DFT results

| compound | system | functional | remark | defect formation enthalpy in charge state +2 [eV] | defect formation enthalpy in charge state +1 [eV] | defect formation enthalpy in charge state 0 [eV] | defect formation enthalpy in charge state -1 [eV] |
|---|---|---|---|---|---|---|---|
| non-crystalline Ti$_{0.3333}$O$_{0.6667}$ | sulfur atom occupying a titanium site, mean over sites, Fermi level at the valence band's top, against orthorhombic S8 and ω-Ti | r²SCAN | the same calculation in HSE06 failed its lab check; a learned potential made the glass | 2.58 | 5.40 | 7.03 | 10.03 |